Simulation summary

* AuPd5Y6 in Immm, No. 71: DFT (r2SCAN) C44 31.4 GPa, C55 36.0 GPa, C66 31.0 GPa
* V4W3Mo in Pmmm: DFT (r2SCAN) C11 390 GPa, C12 184 GPa, C13 182 GPa, C22 333 GPa, C23 242 GPa, C33 335 GPa
* C10H8ClCuN2S in P-1, No. 2: r²SCAN+rVV10 C24 2.4 GPa, C25 4.3 GPa, C26 5.4 GPa, C34 -4.3 GPa, C35 0.3 GPa, C36 -1.2 GPa
* YCaBa2Se4 in P2/m, No. 10: r²SCAN+rVV10 C11 89.8 GPa, C12 26.7 GPa, C13 39.8 GPa, C22 90.6 GPa, C23 40.7 GPa, C33 90.0 GPa
* AlIrZr2 in P21/m, No. 11: DFT (r2SCAN) C44 77.0 GPa, C55 46.0 GPa, C66 79.6 GPa, C15 18.9 GPa, C25 3.1 GPa, C35 -3.7 GPa
* AlGa2La3 in P4/mmm, No. 123: DFT (r2SCAN) C11 77.3 GPa, C12 43.6 GPa, C13 43.5 GPa, C33 77.1 GPa, C44 46.6 GPa, C66 47.0 GPa
* HfCuAl in Imma: DFT (r2SCAN) C11 261 GPa, C12 67.7 GPa, C13 88.7 GPa, C22 254 GPa, C23 76.9 GPa, C33 247 GPa
* Al3La3Ge2 in Cmcm, No. 63: DFT (r2SCAN) C44 33.4 GPa, C55 54.8 GPa, C66 46.7 GPa
* Sn3AlV12 in Pmmm, No. 47: DFT (r2SCAN) C11 239 GPa, C12 62.8 GPa, C13 57.1 GPa, C22 230 GPa, C23 56.1 GPa, C33 228 GPa
* V4Sr4O11 in Pm, No. 6: r²SCAN+U and HSE06 C46 20.8 GPa
* NiPt2Zn in P4/mmm: DFT (r2SCAN) C11 294 GPa, C12 175 GPa, C13 184 GPa, C33 252 GPa, C44 103 GPa, C66 120 GPa
* Pr3Co3Ga in Cmcm: DFT (r2SCAN) C11 118 GPa, C12 51.6 GPa, C13 48.8 GPa, C22 81.2 GPa, C23 58.4 GPa, C33 93.2 GPa